Computed values

aluminum orthovanadate [C2/m], CB electrons
functional: r2SCAN + spin-orbit coupling
thermoelectric power at 900 K and a carrier density of 1e+18 cm⁻³: -893 μV K⁻¹
thermoelectric power at 900 K and a carrier density of 1e+19 cm⁻³: -695 μV K⁻¹
thermoelectric power at 900 K and a carrier density of 1e+20 cm⁻³: -496 μV K⁻¹
thermoelectric power at 900 K and a carrier density of 1e+21 cm⁻³: -296 μV K⁻¹

rock-salt lanthanum mononitride, hole carriers
functional: r2SCAN + spin-orbit coupling
remark: The undoped crystal's own electrons and holes change the coefficient by 10 μV/K or more up to 10¹⁹ per cm³ at 300 K, up to 10²⁰ at 600 K and up to 10²⁰ at 900 K, and the second set's often at heavier doping and lower temperature too. Those values, of which some even have their sign reversed, hang on the gap, and on giving electrons and holes the same relaxation time. r2SCAN usually makes a gap too narrow. HSE06 gives these bands a gap of 0.65 eV
thermoelectric power at 900 K and a carrier density of 1e+18 cm⁻³: -55 μV K⁻¹
thermoelectric power at 900 K and a carrier density of 1e+19 cm⁻³: -43 μV K⁻¹
thermoelectric power at 900 K and a carrier density of 1e+20 cm⁻³: 81 μV K⁻¹
thermoelectric power at 900 K and a carrier density of 1e+21 cm⁻³: 176 μV K⁻¹

Ag6SeSF2 [P1], hole carriers
functional: r2SCAN + spin-orbit coupling
remark: The undoped crystal's own electrons and holes change the coefficient by 10 μV/K or more up to 10¹⁸ per cm³ at 600 K and up to 10¹⁹ at 900 K, and the second set's often at heavier doping and lower temperature too. Those values, of which some even have their sign reversed, hang on the gap, and on giving electrons and holes the same relaxation time. r2SCAN usually makes a gap too narrow. HSE06 gives these bands a gap of 1.28 eV
thermoelectric power at 900 K and a carrier density of 1e+18 cm⁻³: -20 μV K⁻¹
thermoelectric power at 900 K and a carrier density of 1e+19 cm⁻³: 450 μV K⁻¹
thermoelectric power at 900 K and a carrier density of 1e+20 cm⁻³: 303 μV K⁻¹
thermoelectric power at 900 K and a carrier density of 1e+21 cm⁻³: 120 μV K⁻¹

Cs2PdAs2 [Cmcm], electrons
functional: r2SCAN + spin-orbit coupling
remark: The undoped crystal's own electrons and holes change the coefficient by 10 μV/K or more up to 10¹⁹ per cm³ at 900 K, and the second set's often at heavier doping and lower temperature too. Those values hang on the gap, and on giving electrons and holes the same relaxation time. r2SCAN usually makes a gap too narrow. HSE06 gives these bands a gap of 1.40 eV
thermoelectric power at 900 K and a carrier density of 1e+18 cm⁻³: -400 μV K⁻¹
thermoelectric power at 900 K and a carrier density of 1e+19 cm⁻³: -519 μV K⁻¹
thermoelectric power at 900 K and a carrier density of 1e+20 cm⁻³: -332 μV K⁻¹
thermoelectric power at 900 K and a carrier density of 1e+21 cm⁻³: -141 μV K⁻¹

mercury thioindate [Fd-3m], CB electrons
functional: r2SCAN + spin-orbit coupling
thermoelectric power at 900 K and a carrier density of 1e+18 cm⁻³: -335 μV K⁻¹
thermoelectric power at 900 K and a carrier density of 1e+19 cm⁻³: -164 μV K⁻¹

YbAgBi [P63mc], electrons
functional: r2SCAN + spin-orbit coupling
remark: The undoped crystal's own electrons and holes change the coefficient by 10 μV/K or more up to 10²¹ per cm³ at 300 K, up to 10²¹ at 600 K and up to 10²¹ at 900 K, and the second set's often at heavier doping and lower temperature too. Those values hang on the overlap, and on giving electrons and holes the same relaxation time. r2SCAN can close a real gap
thermoelectric power at 900 K and a carrier density of 1e+18 cm⁻³: -83 μV K⁻¹
thermoelectric power at 900 K and a carrier density of 1e+19 cm⁻³: -83 μV K⁻¹
thermoelectric power at 900 K and a carrier density of 1e+20 cm⁻³: -82 μV K⁻¹
thermoelectric power at 900 K and a carrier density of 1e+21 cm⁻³: -75 μV K⁻¹

beta-K2SO4-type dibarium silicate, hole carriers
functional: HSE06 + spin-orbit coupling
thermoelectric power at 900 K and a carrier density of 1e+18 cm⁻³: 835 μV K⁻¹
thermoelectric power at 900 K and a carrier density of 1e+19 cm⁻³: 637 μV K⁻¹
thermoelectric power at 900 K and a carrier density of 1e+20 cm⁻³: 438 μV K⁻¹
thermoelectric power at 900 K and a carrier density of 1e+21 cm⁻³: 239 μV K⁻¹

gamma-BWO, hole carriers
functional: HSE06 + spin-orbit coupling
remark: The holes are so heavy that they may hop rather than move in bands, which the calculation assumes
thermoelectric power at 900 K and a carrier density of 1e+18 cm⁻³: 835 μV K⁻¹
thermoelectric power at 900 K and a carrier density of 1e+19 cm⁻³: 637 μV K⁻¹
thermoelectric power at 900 K and a carrier density of 1e+20 cm⁻³: 439 μV K⁻¹
thermoelectric power at 900 K and a carrier density of 1e+21 cm⁻³: 241 μV K⁻¹